DFT results

Formula; Functional; Free energy of segregation to grain boundaries [eV]; Segregation energy at the deepest site [eV]; Volume added per dissolved atom [Å³]
Sc in Ir at 750 K; DFT-r2SCAN; -0.555; -0.839; 3.043
Al(O) alloy at 400 K; DFT-r2SCAN; -0.214; -0.207; 9.61